Simulation summary

| Formula | Space group | Theory | Spin moment of Ir [μB] | experiment |
|---|---|---|---|---|
| IrNa$_{2}$O$_{3}$ | #12 | optB88-vdW | 0.46 | ordered moment 0.22 μB (for Ir, zigzag order, neutron diffraction) |
| B2 IrLu | #221 | DFT (r2SCAN) | 0.00 | - |